* Zn2TiON2 [Cmc21], Zn migration by the vacancy mechanism, charge: 2, path: the easiest that leads in all three directions: r²SCAN on a learned potential's paths migration energy for three-dimensional diffusion 1.39 eV